First-principles data

zinc-blende CdTe in F-43m, P on Te's site next to a vacancy of Te; HSE06 (remark: the host may rearrange around P_Te–v_Te(-1)); net magnetic moment of the defect with charge -1 0 Bohr magnetons